{"formula": "MnFe₈", "sg": "I4/mmm", "xc": "r²SCAN+DMFT at 600 K with a fixed double counting", "DMFT luminous transmittance of a 10 nm thick metallic film [%]": 17, "paramagnetic gap from the DMFT optics calculation [eV]": 0.0, "DMFT optical spectral weight below 0.5 eV relative to band theory [%]": 58, "DMFT absorption coefficient at 5000 nm [per μm]": 38.0, "R(5000 nm) from DMFT [%]": 88, "DMFT solar absorptance of a flat surface [%]": 28.6}
{"formula": "Rb₃InTh₂Te₆", "sg": "C2/m", "xc": "r²SCAN+rVV10", "EFG tensor eigenvalue Vzz for In [×10²¹ V/m²]": 4.57, "EFG asymmetry parameter η at the In site": 0.15, "In quadrupolar coupling constant CQ (absolute value) [MHz]": 85.3, "highest In NQR frequency [MHz]": 14.2, "EFG tensor eigenvalue Vzz for Th [×10²¹ V/m²]": -9.80, "EFG asymmetry parameter η at the Th site": 0.90}
{"formula": "AcMn₂PaO₈", "sg": "I4̄", "xc": "r²SCAN+U", "Curie-Weiss temperature θCW [K]": -0.081}
{"formula": "In₂Ga₄AsSb₅", "sg": "P3m1", "case": "Bi replacing Sb (BiSb) (site 3 of 5), 1 out of 15", "xc": "TPSSh", "computed widest gap in the density of states around EF [eV]": 0.266, "computed energy separation between the highest filled and lowest empty states [eV]": 0.266}
{"formula": "RbNaAgAs", "sg": "P2₁/m", "xc": "r²SCAN+rVV10", "computed minimum direct energy gap [eV]": 1.44}
{"formula": "Th₂NBiO", "sg": "P3m1", "xc": "LAK", "near-Fermi-level density of states (DOS, window half-width ≈ 0.2 eV) [states/eV per atom]": 0.117}
{"formula": "CdZn4S2Te3", "sg": "R3m", "case": "+1.6% biaxial strain in the (10-10) plane", "xc": "MACE-MPA-0+D3(BJ) (machine-learned potential)", "minimum optical phonon frequency ω_min at the Γ point (imaginary modes negative) [cm^-1]": 26.03}
{"formula": "Li₅TaO₅", "sg": "C2/m", "case": "Ti replacing Ta (TiTa)", "xc": "r²SCAN with HSE06 band edges", "(+/0) CTL below the CBM [eV]": 4.48, "(0/-) CTL above the VBM [eV]": 1.09, "(0/-) CTL below the CBM [eV]": 4.27, "(-/2-) CTL above the VBM [eV]": 5.32}
{"formula": "Rh2CuB", "sg": "Cmcm", "xc": "r²SCAN", "bulk resistivity at room temperature [μΩ cm]": 13.0}
{"formula": "K₂B₂Se₃O₁₀", "sg": "Pnma", "xc": "r²SCAN", "EFG tensor eigenvalue Vzz for K [×10²¹ V/m²]": -1.36, "EFG asymmetry parameter η at the K site": 0.78, "K quadrupolar coupling constant CQ (absolute value) [MHz]": 1.99, "highest K NQR frequency [MHz]": 1.09, "EFG tensor eigenvalue Vzz for B [×10²¹ V/m²]": -0.54, "EFG asymmetry parameter η at the B site": 0.19}
{"formula": "FeSi₂P₃", "sg": "Imm2", "xc": "GGA-PBEsol", "D_calc [g/cm^3]": 3.29, "decomposition energy ΔEd (compound minus competing phases) [meV atom⁻¹]": 280, "N(EF) [per eV per atom]": 0.21}
{"formula": "ordered Hf₀.₅Zr₀.₅O₂", "sg": "P2₁/c", "xc": "r²SCAN", "cell volume per atom [Å³ per atom]": 12.7}
{"formula": "Tl₂Ba₂₁F₄₈", "sg": "Cmmm", "xc": "r²SCAN", "magnetization M [Bohr magnetons per atom]": 0.00}
{"formula": "TiNbPt2Si2", "sg": "Pmc21", "case": "1 + 1 superlattice", "xc": "r²SCAN", "Nb–neighbour distance averaged over the 15 closest atoms [Å]": 2.969}
{"formula": "La₁₁In₆Si₄", "sg": "I4/mmm", "xc": "r²SCAN", "cell volume per atom [Å³ per atom]": 30.0}
{"formula": "KTl₂MnCl₆", "sg": "P1̄", "xc": "r²SCAN+U+rVV10", "formation enthalpy [eV/atom]": -1.42}
{"formula": "cubic perovskite BaPaO₃", "xc": "r²SCAN", "magnetization M [Bohr magnetons per atom]": 0.00}
{"formula": "Au2ZnGa2", "sg": "P-3m1", "case": "(01-11) surface", "xc": "r²SCAN", "vacuum work function [eV]": 4.35}
{"formula": "BaAg₃In", "sg": "I4mm", "xc": "vdW-DF3-opt2", "cell volume per atom [Å³ per atom]": 25.9}
{"formula": "RbAg₂NbCl₈", "sg": "P1̄", "xc": "r²SCAN+rVV10", "EFG tensor eigenvalue Vzz for Rb [×10²¹ V/m²]": -3.62, "EFG asymmetry parameter η at the Rb site": 0.16, "Rb quadrupolar coupling constant CQ (absolute value) [MHz]": 11.7, "highest Rb NQR frequency [MHz]": 5.86, "EFG tensor eigenvalue Vzz for Ag [×10²¹ V/m²]": 7.79, "EFG asymmetry parameter η at the Ag site": 0.83}
{"formula": "Y₂BiF₁₁", "sg": "Ibam", "xc": "HSE", "computed band gap [eV]": 3.28}
{"formula": "Ca₃Ni₃Zn", "sg": "Cmcm", "xc": "r²SCAN", "elastic modulus c11 [GPa]": 103, "elastic modulus c12 [GPa]": 40.0, "elastic modulus c13 [GPa]": 48.4, "elastic modulus c22 [GPa]": 80.3, "elastic modulus c23 [GPa]": 42.2, "elastic modulus c33 [GPa]": 100}
{"formula": "Li₅NBr₂", "sg": "Immm", "xc": "r²SCAN", "maximum polar LO phonon wavenumber [cm^-1]": 687}
{"formula": "La₄GeBiN", "sg": "Cmcm", "xc": "r²SCAN+rVV10", "Ge 4p orbital occupancy per atom": 3.1, "germanium 4p band centre (filled states only, Fermi level at zero) [eV]": -1.60, "Bi 6s orbital occupancy per atom": 1.6, "bismuth 6s band centre (filled states only, Fermi level at zero) [eV]": -11.04, "Bi 6p orbital occupancy per atom": 3.7, "bismuth 6p band centre (filled states only, Fermi level at zero) [eV]": -2.59}